DD-RSH-CAM gives Nb2YLaO8 [I-4] a calculated minimum vertical band gap of 7.063 eV. DFT-r2SCAN predicts that Ga2Sc2Y2O [I4/mmm] has an Y 4d partial density of states at the Fermi level per eV per Y atom of 0.49, a Sc 3d partial density of states at the Fermi level per eV per Sc atom of 0.13, a Ga 4s partial density of states at the Fermi level per eV per Ga atom of 0.004, a Ga 4p partial density of states at the Fermi level per eV per Ga atom of 0.079 and an O 2p partial density of states at the Fermi level per eV per O atom of 0.012. DFT-r2SCAN predicts that LaMg4Ru [Pmma] has a number of electrons per f.u. not assigned to any atom of 0.17. r2SCAN's bands fitted to HSE06's (with spin-orbit coupling) gives hexagonal Y2O2S [P-3m1] a HSE06 band gap of the underlying bands, including spin–orbit coupling of 4.12 eV.